Calculated properties

Calculations on OsGaAl (I4mm) with LMBJ yield a computed direct gap Eg,dir of 1.211 eV.

With r2SCAN, we obtain for HfTiCoIr (F-43m) a 5d-projected electron count per Ir site in the occupied bands of 7.9 and an occupied Ir 5d band center relative to the Fermi level of -3.96 eV.